Calculated properties

Sr4Ti5Si4O22 (C2/m); r2SCAN; E_above_hull 0.0 meV per atom; cohesive energy Ec 6.51 eV per atom; density 4.11 g/cm3
Hg2GaTe3I (P21); r²SCAN+rVV10; computed energy band gap 1.16 eV
CsCl-type cesium iodide (Pm-3m); PBE; polycrystalline shear modulus G 5.48 GPa; isotropic Young's modulus 13.9 GPa; isotropic Poisson ratio ν 0.266; second-order elastic constant C11 21.2 GPa; second-order elastic constant C12 4.2 GPa; second-order elastic constant C13 4.2 GPa [experiment: shear modulus 7.28 GPa (CsCl type, 295 K, Hill average of measured single-crystal constants, ultrasonic pulse), Young's modulus 18 GPa (cubic, 293 K, polycrystal average from single-crystal data), Poisson's ratio 0.255 (CsCl type, 286 K, Hill average of single-crystal elastic constants, ultrasonic pulse), C11 24.46 GPa (CsCl type, single crystal, 298 K, adiabatic), C12 6.61 GPa (CsCl type, single crystal, 298 K, adiabatic)]
C8H9CuN5O3S (P-1); HSE06; computed energy band gap 2.32 eV
MgNbIrCu (F-43m); r2SCAN; elastic stiffness C11 204 GPa; elastic stiffness C12 163 GPa; elastic stiffness C44 78.9 GPa
LuAlBr2Cl4 (P1); HSE06+D3; average distance between Br and its 2 nearest neighbours 2.624 Å
La2IrIn (Cmcm); r2SCAN; G 22.5 GPa; tensile modulus 59.5 GPa; Poisson's ratio 0.32; density 8.35 g/cm3; bulk modulus 55.6 GPa; universal anisotropy index A^U 0.13
ScAu8Al2 (C2/m); r2SCAN; distance between the nearest gold and aluminum atoms 2.67 Å; distance between the nearest scandium and gold atoms 2.81 Å